Calculated properties

MgIr2In2 (Immm) was studied in DFT (r2SCAN), where its spectral reflectance R(λ) at 450 nm equals 47 %, its spectral reflectance R(λ) at 550 nm equals 50 %, its spectral reflectance R(λ) at 633 nm equals 52 % and its spectral reflectance R(λ) at 650 nm equals 53 %.
Within r2SCAN+rVV10, BaSrPt (C2/m, No. 12) is found to have a spectral reflectance R(λ) at 450 nm of 23 %, a spectral reflectance R(λ) at 550 nm of 36 %, a spectral reflectance R(λ) at 633 nm of 51 % and a spectral reflectance R(λ) at 650 nm of 52 %.
Within DFT (r2SCAN), SrYCu2 (P4/mmm, No. 123) is found to have a spectral reflectance R(λ) at 450 nm of 37 %, a spectral reflectance R(λ) at 550 nm of 42 %, a spectral reflectance R(λ) at 633 nm of 39 % and a spectral reflectance R(λ) at 650 nm of 42 %.
Hg3ZnSe4 (I-42m, No. 121) was studied in r2SCAN+rVV10, where its spectral reflectance R(λ) at 450 nm equals 33 %, its spectral reflectance R(λ) at 550 nm equals 33 %, its spectral reflectance R(λ) at 633 nm equals 30 % and its spectral reflectance R(λ) at 650 nm equals 29 %.
Within DFT (r2SCAN), Sc8RhIn3 (P63mc) is found to have a spectral reflectance R(λ) at 450 nm of 45 %, a spectral reflectance R(λ) at 550 nm of 51 %, a spectral reflectance R(λ) at 633 nm of 54 % and a spectral reflectance R(λ) at 650 nm of 53 %.
Within DFT (r2SCAN), Zr5Al4 (P63/mcm, No. 193) is found to have a spectral reflectance R(λ) at 450 nm of 46 %, a spectral reflectance R(λ) at 550 nm of 51 %, a spectral reflectance R(λ) at 633 nm of 54 % and a spectral reflectance R(λ) at 650 nm of 55 %.
Sc6NS2 (P21/c, No. 14) was studied in DFT (r2SCAN), where its spectral reflectance R(λ) at 450 nm equals 37 %, its spectral reflectance R(λ) at 550 nm equals 41 %, its spectral reflectance R(λ) at 633 nm equals 47 % and its spectral reflectance R(λ) at 650 nm equals 48 %.
Within DFT (r2SCAN), Nb6Ni16Si7 G phase is found to have a spectral reflectance R(λ) at 450 nm of 55 %, a spectral reflectance R(λ) at 550 nm of 56 %, a spectral reflectance R(λ) at 633 nm of 58 % and a spectral reflectance R(λ) at 650 nm of 59 %.
Within DFT (r2SCAN), Rh2PdAl8 (P-1) is found to have a spectral reflectance R(λ) at 450 nm of 48 %, a spectral reflectance R(λ) at 550 nm of 49 %, a spectral reflectance R(λ) at 633 nm of 52 % and a spectral reflectance R(λ) at 650 nm of 53 %.
Within DFT (r2SCAN), SrNiBN (P4/nmm, No. 129) is found to have a spectral reflectance R(λ) at 450 nm of 36 %, a spectral reflectance R(λ) at 550 nm of 41 %, a spectral reflectance R(λ) at 633 nm of 43 % and a spectral reflectance R(λ) at 650 nm of 43 %.
Within DFT (r2SCAN), ScGa2 (I41/amd) is found to have a spectral reflectance R(λ) at 450 nm of 59 %, a spectral reflectance R(λ) at 550 nm of 63 %, a spectral reflectance R(λ) at 633 nm of 62 % and a spectral reflectance R(λ) at 650 nm of 61 %.
MgFeRh4Al2 (P4/mmm, No. 123) was studied in DFT (r2SCAN), where its spectral reflectance R(λ) at 450 nm equals 54 %, its spectral reflectance R(λ) at 550 nm equals 54 %, its spectral reflectance R(λ) at 633 nm equals 54 % and its spectral reflectance R(λ) at 650 nm equals 53 %.
Zr5Ru4Ga (P4/mmm) was studied in DFT (r2SCAN), where its spectral reflectance R(λ) at 450 nm equals 50 %, its spectral reflectance R(λ) at 550 nm equals 53 %, its spectral reflectance R(λ) at 633 nm equals 56 % and its spectral reflectance R(λ) at 650 nm equals 56 %.
Within r2SCAN+rVV10, La4SbS3 (Pmmm, No. 47) is found to have a spectral reflectance R(λ) at 450 nm of 24 %, a spectral reflectance R(λ) at 550 nm of 19 %, a spectral reflectance R(λ) at 633 nm of 17 % and a spectral reflectance R(λ) at 650 nm of 17 %.
Within DFT (r2SCAN), Y3Pt2Sn4 (C2/m, No. 12) is found to have a spectral reflectance R(λ) at 450 nm of 45 %, a spectral reflectance R(λ) at 550 nm of 45 %, a spectral reflectance R(λ) at 633 nm of 47 % and a spectral reflectance R(λ) at 650 nm of 47 %.
ScRuCuZn (Pmmm) was studied in DFT (r2SCAN), where its spectral reflectance R(λ) at 450 nm equals 54 %, its spectral reflectance R(λ) at 550 nm equals 57 %, its spectral reflectance R(λ) at 633 nm equals 60 % and its spectral reflectance R(λ) at 650 nm equals 59 %.